Simulation summary

formula, space group, method, remark, result, experiment
a-Ba0.4Al0.35Hf0.25O1.425, -, r2SCAN+rVV10, a learned potential made the glass, density 5.50 g/cm3, -
CuInGeS4, I-4, DFT-r2SCAN, -, density 4.02 g/cm3; energy relative to the most stable decomposition products -5 meV atom⁻¹; cohesive energy 3.69 eV atom⁻¹, CuInGeS4 (tetragonal): density = 4.02 g/cm³ (directly measured density)
AcSCl, Pnma, r2SCAN+rVV10, -, density 6.05 g/cm3; cohesive energy 5.48 eV atom⁻¹, -
Fe3Si, Fm-3m, DFT-r2SCAN, -, density 7.31 g/cm3; energy relative to the most stable decomposition products 15 meV atom⁻¹; cohesive energy 4.87 eV atom⁻¹; electronic density of states at the Fermi level N(E_F) 0.69 per eV per atom, density = 7.15 g/cm³ (gupeiite)
Hf3CuSi3, No. 12, DFT-r2SCAN, -, density 10.08 g/cm3; energy relative to the most stable decomposition products 8 meV atom⁻¹; cohesive energy 6.08 eV atom⁻¹; electronic density of states at the Fermi level N(E_F) 0.33 per eV per atom, -
Ba2Si, No. 62, DFT-PBEsol, -, density 4.62 g/cm3; energy relative to the most stable decomposition products -3 meV atom⁻¹; electronic density of states at the Fermi level N(E_F) 0.03 per eV per atom, -
SnSbAsSe, No. 160, r2SCAN+rVV10, -, density 4.62 g/cm3, -
Sn3Ge4Si, No. 215, r2SCAN+rVV10, -, density 5.31 g/cm3; energy relative to the most stable decomposition products 56 meV atom⁻¹; cohesive energy 3.88 eV atom⁻¹, -
Pd3Au, No. 194, DFT-r2SCAN, -, density 13.72 g/cm3; energy relative to the most stable decomposition products 24 meV atom⁻¹; cohesive energy 3.96 eV atom⁻¹; electronic density of states at the Fermi level N(E_F) 1.04 per eV per atom, -
Zr2TcRh, No. 225, DFT-r2SCAN, -, density 9.05 g/cm3; energy relative to the most stable decomposition products 27 meV atom⁻¹; cohesive energy 6.46 eV atom⁻¹; electronic density of states at the Fermi level N(E_F) 0.46 per eV per atom, -
Nd4NiSi3O13, P63, DFT-r2SCAN, -, density 5.84 g/cm3; energy relative to the most stable decomposition products 27 meV atom⁻¹, -
LaMnCoC2, No. 119, DFT-r2SCAN, -, density 7.32 g/cm3, -
Sc4Se3Te3, R-3m, r2SCAN+D3(BJ), -, "density 4.945 g/cm3; ⟨d_NN⟩ 2.761 angstrom; lattice parameter along the a axis 3.984 angstrom; lattice parameter c 58.61 angstrom; ⟨d_NN⟩ (Sc site, 6-fold coordination) 2.831 angstrom", -
CaTiNb2N5, No. 63, DFT-r2SCAN, -, density 5.57 g/cm3; cohesive energy 6.26 eV atom⁻¹; electronic density of states at the Fermi level N(E_F) 0.145 per eV per atom, -
amorphous Zr62Ta24Hf14 oxide, -, r2SCAN+rVV10, a learned potential made the glass, density 6.80 g/cm3, -
ZrTi2C, No. 139, DFT-r2SCAN, -, density 5.21 g/cm3; energy relative to the most stable decomposition products 119 meV atom⁻¹; cohesive energy 6.11 eV atom⁻¹; electronic density of states at the Fermi level N(E_F) 1.24 per eV per atom, -